TiSiS$_4$ [No. 12] | r²SCAN+rVV10 | cell volume V (Z = 4): 503.3 Å³ | volume per atom: 20.97 Å³
SrSc$_2$Sn$_2$Se [No. 59] | r²SCAN+rVV10 | cell volume V: 306.2 Å³ | number of atoms in the cell: 12